Crystal & Symmetry & System & Method & Remark & Result \\
\hline
CaZrP & P4/nmm & - & DFT (r2SCAN) & - & worst-axis ρ$_{0λ}$ 423 ×10⁻¹⁶ Ω m² \\
PdNb$_2$Se$_6$ & C2/m & under biaxial strain of -0.5% in the (100) plane & HSE06+D3(BJ) & - & calculated energy gap 0.0 eV \\
BSe$_2$ & P2$_1$/c & - & r²SCAN+rVV10 & - & shear modulus 10 GPa; Young modulus 25 GPa \\
Fe$_2$Ni$_5$Ga & Fmmm & - & DFT (r2SCAN) & metallic, and in good metals electrons carry most of the heat & ratio of bulk to shear moduli (K/G) 2.34; longitudinal wave velocity 5.91 km/s; transverse speed of sound 3.08 km/s; Debye-averaged speed of sound 3.45 km/s; T$_{Debye}$ 460 K; minimum lattice contribution to the thermal conductivity 1.3 W/(m·K) \\
Cu(NH$_3$)Cl & I2$_1$3 & - & r²SCAN+rVV10 & - & modulus of the nitrogen nuclear quadrupole coupling e²Qq/h 2.19 MHz; highest N NQR frequency 1.64 MHz; V$_{zz}$ at the H nucleus 3.28 ×10²¹ V/m²; η$_Q$(H) 0.07; modulus of the hydrogen nuclear quadrupole coupling e²Qq/h 0.227 MHz; highest H NQR frequency 0.174 MHz \\
TiWSiO$_7$ & P2$_1$ & - & DFT (r2SCAN) & - & formation energy -2.7 eV per atom \\
ScInWO$_6$ & P$\bar{3}$1c & - & hybrid DFT (HSE06) & - & mean atomic volume 12 Å3/atom \\
SrPo(BO$_3$)$_2$ & R$\bar{3}$ & - & r²SCAN shifted to the HSE06 gap & - & long-wavelength refractive index 1.91; electronic contribution to the dielectric constant 3.65; refractive index at 589 nm 1.96; Δn(λ → ∞) 0.097; 589 nm birefringence 0.111; Abbe no. 28 \\
InAl$_4$As$_2$Sb$_3$ & Cm & - & hybrid DFT (HSE06) & - & mean separation ⟨d⟩ between arsenic and its 4 closest neighbors 2.513 angstrom \\
Sc$_5$Rh$_6$Sn & Immm & - & DFT (r2SCAN) & - & reflection dip wavelength λ$_{dip}$ 430 nm; minimum reflectance of the dip 32 % \\
a-Hf$_{0.7}$Al$_{0.3}$O$_{1.85}$ & - & - & r²SCAN+rVV10 & a learned potential made the glass & harmonic c$_V$ at 500 K 0.383 J/g·K; harmonic c$_V$ at 600 K 0.398 J/g·K \\
Am$_3$CmV$_4$O$_{16}$ & C222 & - & DFT (r2SCAN) & - & 300 K effective density of valence-band states N$_V$ 1e+21 cm⁻³; splitting between the top valence band and the next same-spin band 0.00 eV; energy separation between the spin-up and spin-down valence-band maxima 0.02 eV \\
CoNiInSb & Pmma & - & hybrid DFT (HSE06) & doubtful: the cells may be in different spin or electronic states, so their differences needn't come from the stated change & magnetic moment per atom 0.4 μ_B/atom \\
La$_4$YGa$_5$ & P4/mmm & - & DFT (r2SCAN) & - & ε″ (interband, 3 eV) 10; ε″ (interband, 5 eV) 5.8 \\
Nb2FeB2 & P4/mbm & - & DFT (r2SCAN) & - & mean atomic volume 11 Å3/atom \\
GaAlSb (62.2% Ga) & F$\bar{4}$3m & random solid solution & hybrid DFT (HSE06) & - & band gap from the valence band maximum to the conduction band edge near k = (0.39, 0.39, 0.39) 1.38 eV; band gap from the valence band maximum to the conduction band edge near k = (0.89, 0, 0) 1.52 eV \\
amorphous Zr70Y22La8 oxide & - & - & r²SCAN+rVV10 & a learned potential made the glass & mass density ρ$_m$ 5.488 g cm⁻³; Young modulus 129.350 GPa; mean coordination of the cations 6.553; avg. bond length 2.208 angstrom; formation energy E$_f$ -3.715 eV per atom \\
Mg$_2$YAg & - & film with its surfaces parallel to the (110) planes, approx. thickness 7 Å, In instead of the outermost Mg & DFT-PBEsol & - & electronic density of states near the Fermi level (within about 0.2 eV) 0.614 states/eV per atom \\
rutile RuO$_2$(110)/cubic VN(100) & - & - & r²SCAN+rVV10 & - & ideal work of separation (W$_{sep}$) 2.27 J/m²; shortest film–substrate distance 1.80 angstrom; V$_{CPD}$ 1.83 eV \\
Fe5Co & Cmmm & (130) surface, ending in 3 Fe over Fe2Co & DFT (r2SCAN) & - & work function Φ 3.7 eV \\
a-O-La (40 at.% La, balance O) & - & Zr incorporated on the La site (ZrLa), average over sites & hybrid DFT (HSE06) & this method missed its lab check; a learned potential made the glass; only 2 of 5 sites gave a value & vertical level position in the gap measured from E$_V$, charge change 0 to +1 3.08 eV; 0 → +1 charge transition level below the conduction band bottom, atoms fixed in the relaxed structure of charge state 0 1.74 eV \\
TlCdVO$_4$ & P2$_1$/m & - & DFT (r2SCAN) & - & E$_g$ (r2SCAN, no SOC) 3.09 eV \\
LiAg2IrCl8 & P2/m & - & r²SCAN+rVV10 & - & magnetic moment per atom 0.0 μ_B/atom \\
Mg$_2$Ge$_3$O$_8$ & C2/m & temperature: 300, mass of: Mg, mass: 74.0 & Boltzmann equation in r²SCAN, with Mg's mass set to 74 & - & average lattice thermal conductivity at 300 K (BTE, r2SCAN) with the atomic mass of one element changed 15.15 W/(m·K); lattice thermal conductivity along the most conductive direction at 300 K (BTE, r2SCAN, atomic mass of one element changed) 18.65 W/(m·K); κ$_{lat}$ along the lowest-conductivity axis (T = 300 K, BTE, r²SCAN, mass of one atomic species changed) 12.48 W/(m·K); κ$_{lat}$ anisotropy ratio (max/min) at 300 K from the r2SCAN phonon BTE with mass substitution on a single element 1.49; orientationally averaged lattice thermal conductivity κ$_l$ at 300 K with monoisotopic elements and mass substitution on one species (Peierls–Boltzmann equation, r2SCAN) 15.53 W/(m·K); mean relative phonon linewidth at 300 K (BTE, r2SCAN, one element's mass changed) 1.47 % \\
Rh$_3$PtCu$_3$ & R3m & - & DFT-PBEsol & - & electronic density of states near the Fermi level (within about 0.2 eV) 1.367 states/eV per atom \\
Mg$_2$Zn$_3$Al & R$\bar{3}$m & +1.6% biaxial strain in (0001), no Poisson relaxation & DFT (r2SCAN) & - & frequency of the lowest Γ-point optical mode (negative values denote imaginary frequencies) 71.93 cm-1 \\
Tl$_3$P$_{11}$ & Cm & - & r²SCAN+rVV10 & - & conduction-band effective mass 27° off the bc-plane normal 0.29 m_0; effective mass m$_n$* for electrons 12° away from [10$\bar{1}$] 1.2 m_0; conduction-band effective mass along b 1.4 m_0 \\
AlGa$_2$N$_3$ & Cmc2$_1$ & -1.5% uniaxial deformation along [001] & GLLB-SC & - & directionally averaged hole effective mass (harmonic mean) 0.608 m_0 \\
Tl$_3$Mg$_2$NpSe$_6$ & C2/m & - & r²SCAN+rVV10 & - & nearest-neighbour Mg–Se distance 2.75 angstrom; nearest-neighbour Np–Se distance 2.75 angstrom; nearest-neighbour Tl–Se distance 3.22 angstrom \\
tetragonal ordered CdS0.25Se0.25Te0.5 & P-42m & shear strain of +4.5% between the [001] and [100] directions & PBE0 & - & calculated energy gap 1.8 eV \\
BaMnO$_2$I & Cmcm & - & r²SCAN+U+rVV10 & - & size of the spin moment per manganese atom with spin-orbit interaction included 3.23 μB \\
MgTaPd$_{14}$ & P4/mmm & - & DFT (r2SCAN) & - & nearest-neighbour Ta–Pd distance 2.72 angstrom; nearest-neighbour spacing d(Pd–Pd) 2.74 angstrom; nearest-neighbour Mg–Pd distance 2.76 angstrom \\